DFT results

## Ta3NiS6 [Cm, #8], double counting: fixed, kelvin: 600
PBEsol+DMFT at 600 K with a fixed double counting results
magnetic-ion character at the poorer band edge in DMFT, set to 0 if gapless or if a wide band determines the gap: 0.0 %
electronic heat capacity coefficient by DMFT: 38 mJ/(mol K²)

## MgRhGe [Pnma], element: Ge
a learned potential, harmonic, at constant volume, on a structure that the potential relaxed and DFT didn't results
harmonic phonon heat capacity at 298 K calculated with a machine-learned potential: 69.6 J/(mol K)

## hcp rhenium (Re) [P63/mmc, #194]
PBEsol results
lowest optical-branch frequency at the BZ center (negative for an imaginary mode): 82.05 1/cm
linear CTE α_avg (300 K): 5.505 ppm/°C
in-plane (⊥ c) coefficient of linear thermal expansion at 300 K: 5.955 ppm/°C
c-axis coefficient of thermal expansion (CTE) at 300 K: 4.605 ppm/°C
mode-averaged Grüneisen parameter at T = 300 K: 2.371
Cp(300 K): 24.83 J/(mol K)
experiment: linear thermal expansion coefficient = 6.6 10⁻⁶/K (hcp, average over directions), linear thermal expansion coefficient = 6.7 10⁻⁶/K (hcp (A3), in the basal plane, 293 to 773 K), linear thermal expansion coefficient = 6.25 10⁻⁶/K (along c, 293 to 1200 K), Grüneisen parameter = 2.44, heat capacity = 25.3 J/(mol K) (300 K)

## Zr (zirconium) [Fm-3m, #225]
PBEsol results
linear CTE α_avg (300 K): 7.409 ppm/°C
mode-averaged Grüneisen parameter at T = 300 K: 1.129
Cp(300 K): 25.47 J/(mol K)
entropy at 298.15 K: 43.20 J/(mol K)
experiment: Zr (P63/mmc): Grüneisen parameter = 1.09, heat capacity = 25.2 J/(mol K) (273 to 373 K); Zr (hcp, P63/mmc): standard entropy = 38.9 J/(mol K) (298 K); Zr (α (hexagonal), P63/mmc): linear thermal expansion coefficient = 5.8 10⁻⁶/K

## Bi2Mg2Ca [P-3m1, #164]
PBEsol results
lowest optical-branch frequency at the BZ center (negative for an imaginary mode): 57.57 1/cm
linear CTE α_avg (300 K): 15.53 ppm/°C
in-plane (⊥ c) coefficient of linear thermal expansion at 300 K: 13.61 ppm/°C
c-axis coefficient of thermal expansion (CTE) at 300 K: 19.37 ppm/°C
mode-averaged Grüneisen parameter at T = 300 K: 1.317
Cp(300 K): 121.60 J/(mol K)

## RhCu3 [Pm-3m, #221]
PBEsol results
linear CTE α_avg (300 K): 11.77 ppm/°C
mode-averaged Grüneisen parameter at T = 300 K: 2.062
Cp(300 K): 97.96 J/(mol K)
entropy at 298.15 K: 128.48 J/(mol K)

## GaAg2Te2Br [I-4m2, #119], element: Ag
a learned potential, harmonic, on a structure that the potential relaxed and DFT didn't results
upper-to-lower edge frequency ratio of the lowest phonon band gap (machine-learning potential, 1 if no gap): 1.12
MLIP zero-point energy E_ZPE: 20.1 meV/atom
MLIP vibrational entropy S_vib at 298 K: 284.4 J/(mol K)
Ag phonon band center (MLIP): 76 1/cm
one-dimensional root-mean-square displacement of silver at 298 K (MLIP): 0.224 Å

## YCsTe2 [R-3m, #166]
PBEsol results
lowest optical-branch frequency at the BZ center (negative for an imaginary mode): 54.04 1/cm
linear CTE α_avg (300 K): 16.18 ppm/°C
in-plane (⊥ c) coefficient of linear thermal expansion at 300 K: 14.05 ppm/°C
c-axis coefficient of thermal expansion (CTE) at 300 K: 20.44 ppm/°C
mode-averaged Grüneisen parameter at T = 300 K: 1.329
Cp(300 K): 99.80 J/(mol K)